First-principles data

r2SCAN predicts that monoclinic P4RuV2W (P2_1) has a density ρ of 7.72 g/cm3, a cohesion energy of 5.34 eV atom⁻¹ and a DOS at the Fermi level of 0.53 per eV per atom.